| crystal | symmetry | functional | result |
|---|---|---|---|
| Ga3AlP3As | Cm | DFT-PBEsol | unit cell volume (16 atoms) 332.8 Å³ |
| Ti2Te3 | C2/m, monoclinic | DFT-r2SCAN | unit cell volume (Z = 4) 509.0 Å³ |
| Au5CuSn6 | P-3m1, trigonal | SevenNet-l3i5 (machine-learned potential) | unit cell volume (12 atoms) 277.2 Å³; volume per atom 23.10 Å³ |
| CuAu-ordered CuAlSe2 | - | r2SCAN+rVV10 | unit cell volume (Z = 1) 85.32 Å³ |
| Ni2PtMn | P4/mmm, tetragonal | SOGGA | unit cell volume (4 atoms) 47.92 Å³; volume per atom 11.98 Å³ |
| BaLuCu4 | P6/mmm, hexagonal | DFT-r2SCAN | unit cell volume 125.2 Å³; number of formula units Z 1 |
| La3Ir2Si2 | Cmcm, orthorhombic | DFT-r2SCAN | unit cell volume (Z = 4) 626.1 Å³ |
| Cs2K2Mg4SbAs3 | I4mm, tetragonal | PBEsol+D3(BJ) | unit cell volume (24 atoms) 677.1 Å³ |